Calculated properties

According to r2SCAN, ZnNiAs [Pnma, no. 62] has a volume of 14.5 Å³/atom.
At the LDA level, Sr2TeBr2 [R-3m, no. 166] (+2.25% uniaxial strain along [0001]) shows a volume of 34.9 Å³/atom.
According to r²SCAN+D3(BJ), As3Se4 [C2/m] has a volume of 23.5 Å³/atom.
According to r2SCAN, HfY4N5 [I4/m, no. 87] has a volume of 13.9 Å³/atom.